{"compound": "BiMgIO6", "space_group": "P312, #149", "method": "r²SCAN", "electric field gradient V_zz at Bi [×10²¹ V/m²]": -9.73, "Bi quadrupolar asymmetry parameter η_Q": 0.00, "Bi quadrupolar coupling constant C_Q (absolute value) [MHz]": 99.3, "highest NQR transition frequency for Bi [MHz]": 16.6, "electric field gradient V_zz at Mg [×10²¹ V/m²]": 0.89, "Mg quadrupolar asymmetry parameter η_Q": 0.00}
{"compound": "CrMoSiO6", "space_group": "P4_2nm, #102", "method": "r²SCAN+U", "electric field gradient V_zz at Cr [×10²¹ V/m²]": -1.85, "Cr quadrupolar asymmetry parameter η_Q": 0.28, "Cr quadrupolar coupling constant C_Q (absolute value) [MHz]": 6.69, "highest NQR transition frequency for Cr [MHz]": 3.39, "electric field gradient V_zz at Mo [×10²¹ V/m²]": 11.6, "Mo quadrupolar asymmetry parameter η_Q": 0.40}
{"compound": "K4EuSi3O9", "space_group": "Ama2", "method": "r²SCAN", "electric field gradient V_zz at Eu [×10²¹ V/m²]": -10.3, "Eu quadrupolar asymmetry parameter η_Q": 0.29, "Eu quadrupolar coupling constant C_Q (absolute value) [MHz]": 225, "highest NQR transition frequency for Eu [MHz]": 66.5}
{"compound": "Cs2AgErCl6", "space_group": "Fm-3m, #225", "method": "r²SCAN+rVV10", "electric field gradient V_zz at Cs [×10²¹ V/m²]": 0.00, "electric field gradient V_zz at Ag [×10²¹ V/m²]": 0.00, "electric field gradient V_zz at Er [×10²¹ V/m²]": 0.00, "electric field gradient V_zz at Cl [×10²¹ V/m²]": 5.77, "Cl quadrupolar asymmetry parameter η_Q": 0.00, "Cl quadrupolar coupling constant C_Q (absolute value) [MHz]": 11.4}